Simulation summary

With r2SCAN, we obtain for Pb2ZnFeO6 in R3 a conventional cell volume (hexagonal axes) of 376.3 Å³ and a number of atoms in the cell of 30.

Calculations on Sn2PdSrSi in I4mm with r2SCAN yield a conventional cell volume of 234.8 Å³, a number of atoms in the cell of 10 and a volume per atom of 23.48 Å³.

With r2SCAN, we obtain for Y2LiSbO6 in R3 a conventional cell volume (hexagonal axes) of 391.2 Å³ and a number of formula units Z of 3.

Calculations on ZnCdSi2Sb4 in I-4 with SCAN+rVV10 yield a conventional cell volume (16 atoms) of 452.3 Å³ and a volume per atom of 28.27 Å³.

With HISS, we obtain for Al2Zr in P6/mmm a conventional cell volume of 53.30 Å³, a number of atoms in the cell of 3 and a volume per atom of 17.77 Å³.

With PET-OMAD-S (machine-learned potential), we obtain for CuScS2 in P3m1 a conventional cell volume of 69.94 Å³, a number of atoms in the cell of 4 and a volume per atom of 17.48 Å³.

Calculations on Al2PAs in R3m with PBE yield a conventional cell volume (hexagonal axes) of 531.6 Å³, a number of atoms in the cell of 24 and a volume per atom of 22.15 Å³.

With PBE, we obtain for In3GaAs4 in Cm a conventional cell volume (16 atoms) of 449.4 Å³ and a volume per atom of 28.09 Å³.

Calculations on Nd2CaS2F4 in I4/mmm with r2SCAN yield a conventional cell volume (18 atoms) of 296.6 Å³.

Calculations on InAlB4N2Sb4 in Cm with MACE-MPA-0 (machine-learned potential) yield a conventional cell volume of 419.9 Å³ and a number of formula units Z of 2.

With r2SCAN+rVV10, we obtain for RhV2S4 in C2/m a conventional cell volume (14 atoms) of 221.1 Å³.

Calculations on Ce4Si2O7S3 in I41/amd with r2SCAN yield a conventional cell volume of 2080 Å³ and a number of formula units Z of 8.